Simulation summary

monoclinic Ag6Al (C2/m, No. 12) | DFT-r2SCAN | energy above hull: 27 meV/atom | cohesive energy: 2.99 eV/atom | states at Fermi level: 0.26 per eV per atom | unenhanced Sommerfeld coefficient: 4.27 mJ/(mol K²) | density: 9.44 g/cm³
tetragonal ZrRhPdGa (I-4m2, No. 119) | DFT-r2SCAN | energy above hull: 40 meV/atom | cohesive energy: 5.35 eV/atom | states at Fermi level: 0.15 per eV per atom | unenhanced Sommerfeld coefficient: 1.36 mJ/(mol K²) | density: 9.69 g/cm³
tetragonal KAg2AmTe4 (I4mm, No. 107) | r2SCAN+rVV10 | energy above hull: 2 meV/atom | cohesive energy: 3.26 eV/atom | states at Fermi level: 0.47 per eV per atom | unenhanced Sommerfeld coefficient: 8.88 mJ/(mol K²) | density: 7.33 g/cm³ | formation energy with spin-orbit coupling: -0.765 eV/atom
YFeCo (P-6m2) | DFT-r2SCAN | energy above hull: 187 meV/atom | cohesive energy: 4.46 eV/atom | states at Fermi level: 0.17 per eV per atom | unenhanced Sommerfeld coefficient: 1.23 mJ/(mol K²) | density: 6.35 g/cm³
orthorhombic La4Rh2Ir (Fdd2, No. 43) | DFT-r2SCAN | energy above hull: 46 meV/atom | cohesive energy: 5.53 eV/atom | states at Fermi level: 0.62 per eV per atom | unenhanced Sommerfeld coefficient: 10.22 mJ/(mol K²) | density: 7.91 g/cm³ | formation energy with spin-orbit coupling: -0.697 eV/atom
orthorhombic EuAuGe (Imm2, No. 44) | DFT-r2SCAN | energy above hull: 0.0 meV/atom | cohesive energy: 3.97 eV/atom | states at Fermi level: 0.45 per eV per atom | unenhanced Sommerfeld coefficient: 3.21 mJ/(mol K²) | density: 10.49 g/cm³ | formation energy with spin-orbit coupling: -0.830 eV/atom
tetragonal SrPd2SnSi (P4/nmm, No. 129) | DFT-r2SCAN | energy above hull: 0.0 meV/atom | cohesive energy: 4.35 eV/atom | states at Fermi level: 0.47 per eV per atom | unenhanced Sommerfeld coefficient: 5.50 mJ/(mol K²) | density: 7.20 g/cm³ | formation energy with spin-orbit coupling: -0.758 eV/atom
LaCu2Ge2 (I4/mmm) | DFT-r2SCAN | energy above hull: 0.0 meV/atom | cohesive energy: 4.50 eV/atom | states at Fermi level: 0.29 per eV per atom | unenhanced Sommerfeld coefficient: 3.40 mJ/(mol K²) | density: 7.55 g/cm³
orthorhombic Ta5Pt3 (Cmmm, No. 65) | DFT-r2SCAN | energy above hull: 80 meV/atom | cohesive energy: 7.60 eV/atom | states at Fermi level: 0.73 per eV per atom | unenhanced Sommerfeld coefficient: 13.76 mJ/(mol K²) | density: 18.47 g/cm³ | formation energy with spin-orbit coupling: -0.499 eV/atom
tetragonal BaIn6Bi2 (P4/mmm, No. 123) | r2SCAN+rVV10 | energy above hull: 73 meV/atom | cohesive energy: 2.81 eV/atom | states at Fermi level: 0.44 per eV per atom | unenhanced Sommerfeld coefficient: 9.36 mJ/(mol K²) | density: 7.56 g/cm³ | formation energy with spin-orbit coupling: -0.232 eV/atom
cubic InIr4Se8 (F-43m, No. 216) | DFT-r2SCAN | energy above hull: 35 meV/atom | cohesive energy: 4.34 eV/atom | states at Fermi level: 0.64 per eV per atom | unenhanced Sommerfeld coefficient: 19.6 mJ/(mol K²) | density: 8.38 g/cm³ | formation energy with spin-orbit coupling: -0.415 eV/atom
rhombohedral Y2Ti2Fe15 (R-3m, No. 166) | DFT-r2SCAN | energy above hull: 27 meV/atom | cohesive energy: 4.66 eV/atom | states at Fermi level: 0.47 per eV per atom | unenhanced Sommerfeld coefficient: 21.1 mJ/(mol K²) | density: 6.86 g/cm³
rhombohedral Ni3Zn2Sn2 (R3m, No. 160) | DFT-r2SCAN | energy above hull: 30 meV/atom | cohesive energy: 3.53 eV/atom | states at Fermi level: 0.47 per eV per atom | unenhanced Sommerfeld coefficient: 7.70 mJ/(mol K²) | density: 8.70 g/cm³ | formation energy with spin-orbit coupling: -0.186 eV/atom
Sr2PdAl3 (P63/mmc) | DFT-r2SCAN | energy above hull: 61 meV/atom | cohesive energy: 3.55 eV/atom | states at Fermi level: 0.41 per eV per atom | unenhanced Sommerfeld coefficient: 5.82 mJ/(mol K²) | density: 4.45 g/cm³
tetragonal PaCuPO (P4/nmm, No. 129) | DFT-r2SCAN | energy above hull: 0.0 meV/atom | cohesive energy: 6.07 eV/atom | states at Fermi level: 0.48 per eV per atom | unenhanced Sommerfeld coefficient: 4.52 mJ/(mol K²) | density: 9.58 g/cm³ | formation energy with spin-orbit coupling: -1.961 eV/atom
CrZn2Ga (P4/mmm) | DFT-r2SCAN | energy above hull: 37 meV/atom | cohesive energy: 2.38 eV/atom | states at Fermi level: 0.28 per eV per atom | unenhanced Sommerfeld coefficient: 2.60 mJ/(mol K²) | density: 7.32 g/cm³
tetragonal MnNi14Sb (P4/mmm, No. 123) | DFT-r2SCAN | energy above hull: 42 meV/atom | cohesive energy: 4.47 eV/atom | states at Fermi level: 1.18 per eV per atom | unenhanced Sommerfeld coefficient: 44.5 mJ/(mol K²) | density: 9.23 g/cm³ | formation energy with spin-orbit coupling: -0.039 eV/atom
rhombohedral K6AgSn2 (R-3m, No. 166) | DFT-r2SCAN | energy above hull: 13 meV/atom | cohesive energy: 1.78 eV/atom | states at Fermi level: 0.28 per eV per atom | unenhanced Sommerfeld coefficient: 5.94 mJ/(mol K²) | density: 2.63 g/cm³ | formation energy with spin-orbit coupling: -0.167 eV/atom
monoclinic Ca8RhIn2 (C2/m, No. 12) | DFT-r2SCAN | energy above hull: 42 meV/atom | cohesive energy: 2.79 eV/atom | states at Fermi level: 0.82 per eV per atom | unenhanced Sommerfeld coefficient: 21.3 mJ/(mol K²) | density: 3.15 g/cm³
orthorhombic LiRuO2 (Pnnm, No. 58) | DFT-r2SCAN | energy above hull: 93 meV/atom | cohesive energy: 4.81 eV/atom | states at Fermi level: 0.39 per eV per atom | unenhanced Sommerfeld coefficient: 3.64 mJ/(mol K²) | density: 6.70 g/cm³
orthorhombic Sc6Pt5 (Immm, No. 71) | DFT-r2SCAN | energy above hull: 26 meV/atom | cohesive energy: 6.00 eV/atom | states at Fermi level: 0.54 per eV per atom | unenhanced Sommerfeld coefficient: 14.1 mJ/(mol K²) | density: 9.98 g/cm³ | formation energy with spin-orbit coupling: -1.203 eV/atom
Ni2Rh9Ir (P4/mmm) | DFT-r2SCAN | energy above hull: 21 meV/atom | cohesive energy: 5.44 eV/atom | states at Fermi level: 1.01 per eV per atom | unenhanced Sommerfeld coefficient: 28.7 mJ/(mol K²) | density: 12.8 g/cm³ | formation energy with spin-orbit coupling: 0.011 eV/atom
tetragonal Hf4InGe7 (I-4m2, No. 119) | DFT-r2SCAN | energy above hull: 30 meV/atom | cohesive energy: 5.03 eV/atom | states at Fermi level: 0.24 per eV per atom | unenhanced Sommerfeld coefficient: 6.7 mJ/(mol K²) | density: 10.15 g/cm³ | formation energy with spin-orbit coupling: -0.444 eV/atom
trigonal Nb3VC2P2 (P3m1, No. 156) | DFT-r2SCAN | energy above hull: 51 meV/atom | cohesive energy: 6.59 eV/atom | states at Fermi level: 0.36 per eV per atom | unenhanced Sommerfeld coefficient: 6.80 mJ/(mol K²) | density: 6.63 g/cm³
Mg8InSn4 (Pm-3m) | DFT-r2SCAN | energy above hull: 79 meV/atom | cohesive energy: 2.40 eV/atom | states at Fermi level: 0.28 per eV per atom | unenhanced Sommerfeld coefficient: 8.6 mJ/(mol K²) | density: 3.96 g/cm³ | formation energy with spin-orbit coupling: -0.162 eV/atom
tetragonal ZrNi2Ga2 (P4/nmm, No. 129) | DFT-r2SCAN | energy above hull: 89 meV/atom | cohesive energy: 4.63 eV/atom | states at Fermi level: 0.59 per eV per atom | unenhanced Sommerfeld coefficient: 6.90 mJ/(mol K²) | density: 7.85 g/cm³
tetragonal Hf5Co4In (P4/mmm, No. 123) | DFT-r2SCAN | energy above hull: 29 meV/atom | cohesive energy: 5.67 eV/atom | states at Fermi level: 0.49 per eV per atom | unenhanced Sommerfeld coefficient: 11.6 mJ/(mol K²) | density: 12.09 g/cm³ | formation energy with spin-orbit coupling: -0.364 eV/atom
orthorhombic ScRh6In5 (Cmmm, No. 65) | DFT-r2SCAN | energy above hull: 0.0 meV/atom | cohesive energy: 4.72 eV/atom | states at Fermi level: 0.36 per eV per atom | unenhanced Sommerfeld coefficient: 10.3 mJ/(mol K²) | density: 10.43 g/cm³
monoclinic RbAgSnTe3 (P2_1/m, No. 11) | r2SCAN+rVV10 | energy above hull: 48 meV/atom | cohesive energy: 2.96 eV/atom | states at Fermi level: 0.09 per eV per atom | unenhanced Sommerfeld coefficient: 1.32 mJ/(mol K²) | density: 5.67 g/cm³ | formation energy with spin-orbit coupling: -0.464 eV/atom
rhombohedral ZrMo2Fe9 (R-3m, No. 166) | DFT-r2SCAN | energy above hull: 127 meV/atom | cohesive energy: 4.84 eV/atom | states at Fermi level: 0.55 per eV per atom | unenhanced Sommerfeld coefficient: 15.4 mJ/(mol K²) | density: 8.18 g/cm³
YIrH5 (Immm) | DFT-r2SCAN | energy above hull: 20 meV/atom | cohesive energy: 3.83 eV/atom | states at Fermi level: 0.06 per eV per atom | unenhanced Sommerfeld coefficient: 0.98 mJ/(mol K²) | density: 7.79 g/cm³ | formation energy with spin-orbit coupling: -0.547 eV/atom
tetragonal BaPtZn2P (I4mm, No. 107) | DFT-r2SCAN | energy above hull: 100 meV/atom | cohesive energy: 3.55 eV/atom | states at Fermi level: 0.31 per eV per atom | unenhanced Sommerfeld coefficient: 3.65 mJ/(mol K²) | density: 8.06 g/cm³ | formation energy with spin-orbit coupling: -0.730 eV/atom